First-principles data

We ran r2SCAN meta-GGA on VPd4Au (Pmmm) and found that its TN is 276 K, its magnetic transition temperature (MFA) is 539 K, its asymptotic Curie temperature is -398 K and its magnon bandwidth is 207 meV.